r2SCAN+rVV10 shifted to the HSE06 gap gives GeBrF (space group P21/m) a refractive index at 589 nm (perpendicular to the bc plane) of 1.94, a refractive index at 589 nm (along b) of 2.14 and a refractive index at 589 nm (along c) of 2.47.

r2SCAN+rVV10 shifted to the HSE06 gap predicts that C19H18O3 (space group P-1) has a refractive index at 589 nm (nearly perpendicular to the bc plane) of 1.66, a refractive index at 589 nm (at 18° from c) of 1.81 and a refractive index at 589 nm (at 33° from b) of 2.00.

r2SCAN+rVV10 shifted to the HSE06 gap predicts that CdBe4Te5 (space group I-4m2) has a refractive index at 589 nm (across c) of 2.81 and a refractive index at 589 nm (along c) of 2.86.

r2SCAN+rVV10 shifted to the HSE06 gap predicts that NaCmTe2 (space group R-3m) has a refractive index at 589 nm (across c) of 3.34 and a refractive index at 589 nm (along c) of 2.84.

r2SCAN+rVV10 shifted to the HSE06 gap gives Cs3RhCl6 (space group C2/m) a refractive index at 589 nm (at 5° from a) of 1.79, a refractive index at 589 nm (along b) of 1.79 and a refractive index at 589 nm (nearly perpendicular to the ab plane) of 1.81.

r2SCAN+U shifted to the HSE06 gap predicts that Li5MoO5 (space group C2/m) has a refractive index at 589 nm (at 26° from a) of 1.99, a refractive index at 589 nm (at 22° from b) of 2.18 and a refractive index at 589 nm (at 50° from c) of 2.21.

r2SCAN+rVV10 shifted to the HSE06 gap gives Cs2BeTiS4 (space group Fddd) a refractive index at 589 nm (along a) of 2.27, a refractive index at 589 nm (along b) of 2.06 and a refractive index at 589 nm (along c) of 2.05.

r2SCAN+rVV10 shifted to the HSE06 gap predicts that Cu(H3PO4)2(H2PO4)2 (space group P-1) has a refractive index at 589 nm (at 13° from c) of 1.53, a refractive index at 589 nm (at 44° from b) of 1.56 and a refractive index at 589 nm (at 40° from a) of 1.59.

r2SCAN shifted to the HSE06 gap gives BaPH (space group R3m) a refractive index at 589 nm (across c) of 2.96 and a refractive index at 589 nm (along c) of 2.77.

r2SCAN shifted to the HSE06 gap predicts that scheelite-type lithium yttrium molybdate (space group I-4) has a refractive index at 589 nm (across c) of 2.21 and a refractive index at 589 nm (along c) of 2.13.

r2SCAN+rVV10 shifted to the HSE06 gap gives C8H7ClO3 (space group P21) a refractive index at 589 nm (nearly perpendicular to the bc plane) of 1.58, a refractive index at 589 nm (along b) of 1.84 and a refractive index at 589 nm (at 5° from c) of 1.85.

r2SCAN+U shifted to the HSE06 gap predicts that AgMnAuO4 (space group Imma) has a refractive index at 589 nm (along a) of 3.77, a refractive index at 589 nm (along b) of 3.26 and a refractive index at 589 nm (along c) of 3.73.